Formula & Space group & Theory & Remark & Magnetic moment [μB per formula unit] \\
\hline
Cs$_4$AuCl$_3$ & #123 & r²SCAN+rVV10 & - & 0.00 \\
CaYPt2P2 & P-6m2 & r²SCAN+rVV10 & - & 0.00 \\
NaRuH2Cl8 & C2/m & r²SCAN+rVV10 & - & 0.00 \\
NaTmF4 & P4/nbm & DFT (r2SCAN) & 4f moments left out & 0.00 \\
barium iron niobate & #123 & LDA (VWN) & not the ground state & 3.90 \\
Pb$_3$ZnTi$_3$Ge$_2$O$_{14}$ & #150 & DFT (r2SCAN) & - & 0.00 \\
PdNi & #166 & DFT (r2SCAN) & - & 1.17 \\
Fe$_2$Co$_2$MnNi & #123 & DFT (PBEsol) & another spin order may be lower & 12.89 \\
Ba$_2$SrTi$_2$O$_7$ & #139 & hybrid DFT (HSE06) & - & 0.00 \\
ZrMnNi6 & P4/mmm & r²SCAN+rVV10 & - & 5.40 \\
ZnTcF6 & P-31c & DFT (r2SCAN) & - & 0.00 \\
Mg3O2Se & Cmc21 & r²SCAN+rVV10 & - & 0.00 \\